{"formula": "magnesium manganese molybdenum oxide (Mg₂MnMoO₆)", "sg": "P1, no. 1", "xc": "r²SCAN+U", "formation energy [eV atom⁻¹]": -2.41}
{"formula": "C₁₈H₁₂As₄", "sg": "P1̄, no. 2", "xc": "optB88-vdW", "remark": "doubtful: the cells may differ in a second way, such as a distortion that only some of them made, so their differences needn't come from the stated change", "computed band-gap energy [eV]": 1.14}
{"formula": "YMn₂GeN", "sg": "Cmcm, no. 63", "xc": "r²SCAN", "g(EF) [per eV per atom]": 0.39}
{"formula": "platinum bismuth telluride (Pt₂Bi₂Te)", "sg": "P2₁/m, no. 11", "xc": "r²SCAN+rVV10", "per-atom electron population of the occupied Te(5s) states": 1.9, "occupied Te 5s band centre relative to EF [eV]": -11.67, "per-atom electron population of the occupied Te(5p) states": 4.2, "occupied Te 5p band centre relative to EF [eV]": -3.43}